DFT results

crystal & symmetry & method & result \\
\hline
La$_{2}$YGa & P4/mmm, No. 123 & r2SCAN & unit cell volume 115.2 Å³; number of formula units Z 1 \\
La$_{4}$Pd$_{2}$ThTe$_{8}$ & P2, No. 3 & r²SCAN+rVV10 & cell volume V (30 atoms) 934.8 Å³ \\
LiTa2S4 & P-3m1 & r²SCAN+rVV10 & unit cell volume (Z = 1) 120.1 Å³ \\
Mg$_{4}$TeSe$_{3}$ & Pm$\bar{3}$m, No. 221 & r2SCAN & volume of the unit cell (8 atoms) 176.3 Å³ \\
NbS2 & P42/mnm & PBEsol & unit cell volume (Z = 2) 118.4 Å³ \\
Eu$_{2}$Pt$_{6}$Si & C2/m, No. 12 & r2SCAN & conventional cell volume 327.7 Å³; number of formula units Z 2 \\
Hf$_{3}$Ti$_{2}$MoN$_{6}$ & P$\bar{6}$2m, No. 189 & LDA & unit-cell volume 121.2 Å³; number of formula units Z 1; volume per atom 10.10 Å³ \\
In$_{4}$PNSb$_{2}$ & Amm2, No. 38 & AM05 & conventional cell volume (16 atoms) 437.0 Å³; volume per atom 27.31 Å³ \\
PtNiSi & Amm2, No. 38 & RPBE & unit-cell volume 244.5 Å³; number of atoms in the cell 18; volume per atom 13.58 Å³ \\
AuInTe$_{2}$ & R$\bar{3}$m, No. 166 & SevenNet-l3i5 (machine-learned potential) & conventional cell volume (hexagonal axes) 329.6 Å³; number of formula units Z 3 \\
Y$_{4}$Co$_{3}$Ga$_{16}$ & P4/mmm, No. 123 & r2SCAN & unit cell volume (Z = 1) 393.8 Å³; volume per atom 17.12 Å³ \\
Ba$_{2}$Ca$_{2}$BiSbO & I4mm, No. 107 & r²SCAN+rVV10 & unit cell volume (14 atoms) 427.0 Å³ \\
MgCd4S5 & I-4 & r²SCAN+U & conventional cell volume 495.8 Å³; number of atoms in the cell 20; volume per atom 24.79 Å³ \\
Li$_{2}$BeGeS$_{4}$ & C222$_{1}$, No. 20 & r2SCAN & unit cell volume (Z = 4) 609.0 Å³ \\
AlB3N3Sb & Pmm2 & revPBE+D3(BJ) & conventional cell volume 133.7 Å³; number of atoms in the cell 8; volume per atom 16.71 Å³ \\
MgZn$_{4}$S$_{5}$ & I$\bar{4}$m2, No. 119 & PBE & unit-cell volume 414.7 Å³; number of formula units Z 2 \\
EuGeRuO$_{6}$ & P312, No. 149 & r2SCAN & volume of the unit cell (9 atoms) 110.8 Å³ \\
Ti$_{3}$Mo$_{2}$Zn & P4/mmm, No. 123 & PBEsol & volume of the conventional unit cell (6 atoms) 91.96 Å³ \\
BaRhCu$_{2}$ & R$\bar{3}$m, No. 166 & r2SCAN & unit cell volume (hexagonal axes, Z = 3) 259.1 Å³ \\
PdPtAg$_{10}$ & C2/m, No. 12 & HSE06 & conventional cell volume (Z = 2) 411.6 Å³; volume per atom 17.15 Å³ \\
LiNiN & Pmc21 & r2SCAN & volume of the unit cell (6 atoms) 76.44 Å³; volume per atom 12.74 Å³ \\
NaSrP & P$\bar{6}$2m, No. 189 & HSE06 & unit cell volume (9 atoms) 227.6 Å³; volume per atom 25.29 Å³ \\
V2NiAl2B2 & Cmmm & PBEsol & unit cell volume 147.4 Å³; number of formula units Z 2 \\
SrNi$_{2}$Zn$_{3}$ & P6/mmm, No. 191 & WC & conventional cell volume (6 atoms) 96.88 Å³ \\
HfSeTe & P3m1 & r²SCAN+D3(BJ) & unit cell volume (3 atoms) 84.13 Å³ \\
HfWCSi & R3m, No. 160 & PET-OMAD-S (machine-learned potential) & volume of the conventional unit cell (hexagonal axes, Z = 3) 167.8 Å³ \\
LiPt2 & Fd-3m & HSE06 & volume of the unit cell (24 atoms) 400.8 Å³ \\
CsRbAu$_{2}$Cl$_{2}$F$_{4}$ & Cm, No. 8 & PBEsol+D3(BJ) & cell volume 468.0 Å³; number of formula units Z 2; volume per atom 23.40 Å³ \\
Ga$_{4}$Al$_{4}$P$_{6}$S$_{3}$ & Cmc2$_{1}$, No. 36 & r²SCANh & conventional cell volume (Z = 4) 1427 Å³ \\
cubic GaN & - & HSE06 & unit cell volume 91.02 Å³; number of formula units Z 4 \\
Nb$_{10}$C$_{7}$ & C2/m, No. 12 & r²SCAN+rVV10 & unit cell volume 439.6 Å³; number of atoms in the cell 34 \\
NaRb$_{2}$TlCl$_{6}$ & R$\bar{3}$, No. 148 & SG4 & unit-cell volume (hexagonal axes) 885.4 Å³; number of atoms in the cell 30; volume per atom 29.51 Å³ \\